[r2SCAN+rVV10] Ca3PbTe4 (Pmmm): volume of the conventional unit cell = 261.4 Å³, number of atoms in the cell = 8, volume per atom = 32.68 Å³
[DFT-r2SCAN] Hf4CoP (P4/mcc): unit-cell volume (12 atoms) = 212.7 Å³